DFT results

Within r2SCAN+rVV10 shifted to the HSE06 gap, RbBiS2 (R-3m) is found to have a calculated optical absorption onset relative to E<sub>g</sub> of 0.64 eV, an E<sub>onset</sub> (direct absorption, α = 10/μm) of 2.96 eV, a coefficient of direct absorption for 589 nm light of 0.00 per μm and a maximum theoretical PV efficiency for a 0.5-micrometer-thick absorber (direct absorption only) of 7.6 %.
Br5 In4 Tl1 (Immm) was studied in PBEsol, where its ΔH<sub>f</sub> equals -0.72 eV/atom.
Br1 H4 I1 Na6 (C2/m) was studied in PBEsol (remark: without LO-TO splitting), where its highest-frequency Γ mode without LO–TO splitting equals 744 cm-1.
The (10-1) facet of Ga1 Pd1 Y2 (P2<sub>1</sub>/m) (Y termination above Y and Ga) was studied in r2SCAN, where its surface energy per unit area equals 0.95 J m-2.
Sb4 Ta5 (I4/m) was studied in r2SCAN, where its electron-phonon coupling strength equals 0.36, its relative contribution of the three lowest phonon branches to λ equals 23 %, its superconducting transition temperature equals 0.00 K, its anisotropic superconducting transition temperature equals 0.00 K, its electronic specific heat coefficient γ including electron-phonon enhancement equals 12 mJ/(K² mol of formula units) and its Fermi-level density of states g(E<sub>F</sub>) summed over spin equals 0.42 per eV per atom.
a tetragonal Pb<sub>2</sub>ZrTiO<sub>6</sub>(110) [perovskite (100)]/orthorhombic SiSe<sub>2</sub>(010) stack was studied in r2SCAN+rVV10, where its work of separation equals 0.391 J m-2, its d<sub>min</sub> (film–substrate) equals 2.95 angstrom and its dipole-induced potential shift at the interface equals 0.869 eV.
Electrons in Y(NO3)3 (P21/c) was studied in r2SCAN+SOC, where its maximum PF/τ at 300 K equals 4.6 ×10¹⁰ W/(m K² s), its maximum PF/τ at 600 K equals 6.5 ×10¹⁰ W/(m K² s) and its maximum PF/τ at 900 K equals 6.6 ×10¹⁰ W/(m K² s).
Within HSE06, BaTeS3 (Pnma) is found to have a calculated E<sub>g</sub>^dir of 2.91 eV, a calculated electronic band gap E<sub>g</sub> with SOC included of 2.64 eV and a calculated minimum vertical band gap in the presence of SOC of 2.85 eV.